{"compound": "monoclinic K4Cm2(CO3)3F4", "space_group": "C2", "method": "r2SCAN", "average volume per atom [A^3/atom]": 14.9}
{"compound": "triclinic Ca4P6O19", "space_group": "P-1", "system": "substitutional carbon impurity at the oxygen site, site 2i at 0.39 0.73 0.72", "method": "r²SCAN with HSE06 band edges", "unpaired electron number in the q = +2 state": 0.00, "unpaired electron number in the q = +1 state": 1, "unpaired electron number in the q = 0 state": 2, "unpaired electron number in the q = -1 state": 1, "unpaired electron number in the q = -2 state": 0.00}